Task: estimate the r2SCAN meta-GGA result for tetragonal Mn5Fe2Pd7 intermetallic in P4/mmm (remark: not the ground state).
Answer: unit cell volume (Z = 1) 206.8 Å³ and volume per atom 14.77 Å³

Q: What does r2SCAN meta-GGA give for Na4C4P3N in Amm2?
A: The unit cell volume is 501.0 Å³ and the number of atoms in the cell is 24.

Task: estimate the DFT (PBE) result for B20 NiSi.
Answer: unit cell volume 92.27 Å³ and number of formula units Z 4

Q: What does PET-OMAD-S (machine-learned potential) give for rhombohedral Ag3Al4 intermetallic in R-3m?
A: The unit cell volume (hexagonal axes) is 341.1 Å³ and the number of atoms in the cell is 21.

Task: estimate the DFT (PBE) result for monoclinic Pb(IO3)2 in C2/c.
Answer: unit cell volume (Z = 4) 664.6 Å³

Q: What does r²SCANh give for Ca3N2 in R-3c?
A: The unit cell volume (hexagonal axes) is 545.6 Å³ and the number of formula units Z is 6.

Q: What does vdW-DF3-opt2 give for monoclinic Tl2Ge5S6 in P21?
A: The unit cell volume is 590.5 Å³ and the number of formula units Z is 2.

Q: What does r2SCAN meta-GGA give for cubic Laves phase NbBe2?
A: The unit cell volume (Z = 8) is 278.6 Å³ and the volume per atom is 11.61 Å³.